Calculated properties

orthorhombic Ba2SbCl (Pnma) by r2SCAN+rVV10 -> density 4.58 g/cm³, decomposition energy ΔE_d (compound minus competing phases) 24 meV per atom, cohesive energy 4.12 eV/atom
SrCaZnBiAs (Cmc21) by r2SCAN -> density 5.58 g/cm³, decomposition energy ΔE_d (compound minus competing phases) 23 meV per atom, cohesive energy 3.09 eV/atom
SrTiN2 (P4/nmm) by r2SCAN -> density 4.68 g/cm³, cohesive energy 5.62 eV/atom
triclinic cesium cobalt telluride CsCoTe2 (P-1) by r2SCAN+rVV10 -> density 5.20 g/cm³, decomposition energy ΔE_d (compound minus competing phases) 88 meV per atom, cohesive energy 3.23 eV/atom
rhombohedral LuYSeF4 (R3m) by r2SCAN -> density 7.11 g/cm³, decomposition energy ΔE_d (compound minus competing phases) 51 meV per atom, cohesive energy 5.92 eV/atom
rhombohedral Na2Si(BO3)2 (R-3) by r2SCAN+rVV10 -> density 3.19 g/cm³, cohesive energy 5.93 eV/atom
orthorhombic iodic anhydride (Pbcn) by r2SCAN+D4 -> density 5.21 g/cm³, decomposition energy ΔE_d (compound minus competing phases) 42 meV per atom; vs experiment: I2O5 (P21/c): density = 5.08 g/cm³
tetragonal potassium rhodium germanide KRh2Ge2 (I4/mmm) by r2SCAN -> density 6.36 g/cm³, decomposition energy ΔE_d (compound minus competing phases) 10 meV per atom, cohesive energy 4.40 eV/atom, electronic density of states at the Fermi level N(E_F) 0.35 per eV per atom
rhombohedral sodium copper telluride NaCu3Te2 (R-3m) by r2SCAN+D3 -> density 6.51 g/cm³, decomposition energy ΔE_d (compound minus competing phases) 52 meV per atom
tetragonal sodium vanadium fluoride NaV2F5 (I4mm) by r2SCAN+U -> density 3.17 g/cm³
trigonal AgGaSeS (P32) by PBE -> density 5.20 g/cm³, decomposition energy ΔE_d (compound minus competing phases) 83 meV per atom, cohesive energy 3.11 eV/atom
triclinic barium platinum fluoride BaPtF5 (P-1) by r2SCAN -> density 6.47 g/cm³, cohesive energy 4.42 eV/atom
tetragonal BaHg2CdZn intermetallic (P4/nmm) by r2SCAN -> density 8.87 g/cm³, decomposition energy ΔE_d (compound minus competing phases) 37 meV per atom, cohesive energy 1.47 eV/atom, electronic density of states at the Fermi level N(E_F) 0.62 per eV per atom
tetragonal tantalum molybdenum boride Ta5MoB4 (P4/m) by PBE -> density 13.90 g/cm³, decomposition energy ΔE_d (compound minus competing phases) 0 meV per atom, cohesive energy 7.89 eV/atom, electronic density of states at the Fermi level N(E_F) 0.28 per eV per atom
tetragonal Ag2CuSO4 (I4/mmm) by r2SCAN+D4 -> density 6.16 g/cm³
Ca2Ti2O5Cl2 (I4/mmm) by optB86b-vdW -> density 3.22 g/cm³, decomposition energy ΔE_d (compound minus competing phases) 6 meV per atom